DFT results

formula; symmetry; functional; remark; result
Be2GeSiAs4; I-4; DFT-r2SCAN; -; unit cell volume (16 atoms) 310.1 Å³
Zr4MoN4; I4/m; DFT-PBEsol; -; "unit cell volume (Z = 2) 224.3 Å³; volume per atom 12.46 Å³"
BaMgCu; P4/nmm; DFT-PBEsol; -; "unit cell volume (6 atoms) 169.9 Å³; volume per atom 28.31 Å³"
BaMgF4; Cmc2_1; vdW-DF-cx; -; unit cell volume (Z = 4) 350.9 Å³
CrPt; P4/mmm; DFT-PBEsol; -; "unit cell volume 26.92 Å³; number of atoms in the cell 2; volume per atom 13.46 Å³"
Cd2MgSSe2; P-3m1; DFT (LDA); -; unit cell volume (Z = 1) 120.2 Å³
Fe4Pt6CoNi; P4/mmm; EAM (force field); -; unit cell volume (Z = 2) 307.2 Å³
Ti3Cu2Pd; P4/mmm; DFT-PBEsol; -; "unit cell volume 85.05 Å³; number of formula units Z 1"
α-PbO2-type GeO2; -; DFT-HSE06; -; unit cell volume (Z = 4) 109.0 Å³
BeO; Fm-3m; DFT-HSE06; -; unit cell volume (Z = 4) 46.87 Å³
Zn3FeO4; Cm; r²SCAN+U; -; "unit cell volume 191.5 Å³; number of formula units Z 2"
diamond-cubic Ge; Fd-3m; MACE-MPA-0 (machine-learned potential); -; "unit cell volume (8 atoms) 187.1 Å³; volume per atom 23.38 Å³"
Rb4Ge(P2S6)2; C2/c; revPBE; it relaxed far from the starting structure; "unit cell volume 3015 Å³; number of atoms in the cell 84"
NbP; Fm-3m; WC; -; "unit cell volume 127.3 Å³; number of formula units Z 4"
TiZr; I4/mmm; HISS; -; unit cell volume (16 atoms) 326.2 Å³
Co4NiVS8; R3m; DFT-PBEsol; -; "unit cell volume (hexagonal axes) 595.8 Å³; number of atoms in the cell 42; volume per atom 14.19 Å³"